Calculated properties

RbZnCdBO3Cl2 (R3)
functional: DD-r2SCANH
calculated band gap: 7.28 eV

RbRhSeS (R3m)
functional: HSE06
calculated band gap: 1.98 eV

barium cobalt iridium germanide (BaCoIrGe2) (I-4m2)
functional: HSE06
calculated band gap: 0.00 eV

Mo2WTe6 (C2/m)
functional: rev-vdW-DF2
calculated band gap: 0.00 eV

AlGa2B2P5 (R3m), at a pressure of 1.5 GPa
functional: HSE06
calculated band gap: 1.42 eV

intermetallic CrSn2 (P6_222), (0001)-plane biaxial strain: +1.5%
functional: optB88-vdW
calculated band gap: 0.00 eV

silver mercury fluoride (Ag2HgF8) (P4/mcc)
functional: HSE06
calculated band gap: 3.00 eV

Li3AlB6C6 (P-31m)
functional: r2SCAN+rVV10
calculated band gap: 1.09 eV

aluminum tungsten oxide (Al6WO12) (R32)
functional: HSE06
calculated band gap: 4.24 eV

BaSrCaLaTe4 (P2/m)
functional: PBEsol
calculated band gap: 0.00 eV

intermetallic MgPtNiIn (F-43m), at a pressure of 6 GPa
functional: HSE06
calculated band gap: 0.00 eV

cerium nickel neptunium oxide (CeNiNpO6) (P-31c)
functional: HSE06
calculated band gap: 2.90 eV